DFT results

r2SCAN meta-GGA predicts that PdPtTeO$_6$ in #163 (at T = 300 K) has an intragrain lattice thermal conductivity along a for a grain size of 100 nm of 10 W m-1 K-1, a b-axis κ$_{ph}$ within one 100 nm crystallite of 10 W m-1 K-1 and a lattice thermal conductivity along the c axis within a single 100 nm grain of 5.0 W m-1 K-1.
r2SCAN meta-GGA gives Li$_3$LaAs$_2$ in #164 (at T = 600 K) an intragrain lattice thermal conductivity along a for a grain size of 100 nm of 1.5 W m-1 K-1, a b-axis κ$_{ph}$ within one 100 nm crystallite of 1.5 W m-1 K-1 and a lattice thermal conductivity along the c axis within a single 100 nm grain of 1.2 W m-1 K-1.
r²SCAN+rVV10 predicts that SrCa$_2$P$_2$ in #164 (at T = 300 K) has an intragrain lattice thermal conductivity along a for a grain size of 100 nm of 3.2 W m-1 K-1, a b-axis κ$_{ph}$ within one 100 nm crystallite of 3.2 W m-1 K-1 and a lattice thermal conductivity along the c axis within a single 100 nm grain of 2.6 W m-1 K-1.
r2SCAN meta-GGA predicts that La$_3$CuSiS$_7$ in #173 (at T = 300 K) has an intragrain lattice thermal conductivity along a for a grain size of 100 nm of 1.4 W m-1 K-1, a b-axis κ$_{ph}$ within one 100 nm crystallite of 1.4 W m-1 K-1 and a lattice thermal conductivity along the c axis within a single 100 nm grain of 2.2 W m-1 K-1.
r²SCAN+rVV10 gives RbYTe$_2$ in #194 (at T = 300 K) an intragrain lattice thermal conductivity along a for a grain size of 100 nm of 2.3 W m-1 K-1, a b-axis κ$_{ph}$ within one 100 nm crystallite of 2.3 W m-1 K-1 and a lattice thermal conductivity along the c axis within a single 100 nm grain of 1.6 W m-1 K-1.
r2SCAN meta-GGA predicts that orthorhombic BaTiOF4 in No. 57 (at 300 K) has an intragrain lattice thermal conductivity along a for a grain size of 100 nm of 0.84 W m-1 K-1, a b-axis κ$_{ph}$ within one 100 nm crystallite of 1.4 W m-1 K-1 and a lattice thermal conductivity along the c axis within a single 100 nm grain of 2.4 W m-1 K-1.
r2SCAN meta-GGA gives pseudobrookite-type Sc$_2$TiO$_5$ (at T = 300 K) an intragrain lattice thermal conductivity along a for a grain size of 100 nm of 6.7 W m-1 K-1, a b-axis κ$_{ph}$ within one 100 nm crystallite of 5.2 W m-1 K-1 and a lattice thermal conductivity along the c axis within a single 100 nm grain of 6.1 W m-1 K-1.
r²SCAN+U gives BaCaMn$_2$O$_5$ in #123 (at T = 300 K) an intragrain lattice thermal conductivity along a for a grain size of 100 nm of 7.5 W m-1 K-1, a b-axis κ$_{ph}$ within one 100 nm crystallite of 7.5 W m-1 K-1 and a lattice thermal conductivity along the c axis within a single 100 nm grain of 3.4 W m-1 K-1.
r²SCAN+U predicts that MgMn$_3$O$_7$ in #148 (at T = 300 K) has an intragrain lattice thermal conductivity along a for a grain size of 100 nm of 21 W m-1 K-1, a b-axis κ$_{ph}$ within one 100 nm crystallite of 21 W m-1 K-1 and a lattice thermal conductivity along the c axis within a single 100 nm grain of 4.2 W m-1 K-1.
r2SCAN meta-GGA predicts that NaErO$_2$ in #15 (at T = 300 K) has an intragrain lattice thermal conductivity along a for a grain size of 100 nm of 3.5 W m-1 K-1, a b-axis κ$_{ph}$ within one 100 nm crystallite of 3.4 W m-1 K-1 and a lattice thermal conductivity along the c axis within a single 100 nm grain of 4.4 W m-1 K-1.
r²SCAN+rVV10 predicts that CsTbZnSe$_3$ in #63 (at T = 600 K) has an intragrain lattice thermal conductivity along a for a grain size of 100 nm of 1.0 W m-1 K-1, a b-axis κ$_{ph}$ within one 100 nm crystallite of 0.30 W m-1 K-1 and a lattice thermal conductivity along the c axis within a single 100 nm grain of 0.63 W m-1 K-1.
r²SCAN+rVV10 predicts that Ga$_2$SeS$_2$ in #109 (at T = 600 K) has an intragrain lattice thermal conductivity along a for a grain size of 100 nm of 1.3 W m-1 K-1, a b-axis κ$_{ph}$ within one 100 nm crystallite of 1.3 W m-1 K-1 and a lattice thermal conductivity along the c axis within a single 100 nm grain of 1.0 W m-1 K-1.